First-principles data

We ran r2SCAN meta-GGA on Zn5Ga3Al3 in R3m and found that its magnetization M is 0.00 μB per atom.